Simulation summary

compound & symmetry & system & functional & remark & calculated band-gap energy [eV] & experimental value \\
\hline
IrS2 (iridium(IV) sulfide) & Pnma & - & r²SCAN, corrected for spin-orbit coupling & - & 0.63 & optical gap = 0.9 eV (300 K, direct) \\
C18H11F5 & P-1 & - & r²SCAN+rVV10 & - & 1.75 & - \\
In4AlAs5 & I-4 & using the In4AlP5 cell parameters & AK13 & - & 1.74 & - \\
Sr2GaSnN & P21/m & - & DFT-HSE06 & - & 0.12 & - \\
Pd6AuSn2 & C2/m & - & DFT-r2SCAN & - & 0.00 & - \\
ZnTiO3 (zinc metatitanate) & Pnma & using the ZnZrO3 cell parameters & revTPSS & doubtful: a control may not isolate what it is meant to, or may not be quite as described & 2.28 & unstrained ZnTiO3 (R-3): band gap = 3.1 eV \\
Sr2Sc2O5 & C2/m & - & GW (G0W0@r²SCAN) & - & 5.80 & - \\
Tl2CdSnTe4 & I-42m & - & DFT-HSE06 & - & 1.00 & - \\
orthorhombic barium plutonate & - & - & r²SCAN+U & - & 1.39 & - \\
Fr2NaYbI6 & Fm-3m & - & DFT-HSE06 & - & 1.42 & - \\
cubic zirconium oxide & Fm-3m & - & DFT-r2SCAN & - & 3.87 & band gap = 5.8 eV (cubic fluorite, indirect) \\
Fe2Te4O11 & P21/c & - & DFT-HSE06 & - & 3.40 & - \\